At the PBE level, Mn$_2$AlSb (space group P2$_1$, #4) shows a unit-cell volume of 121.8 Å³, a number of formula units Z of 2 and a volume per atom of 15.23 Å³.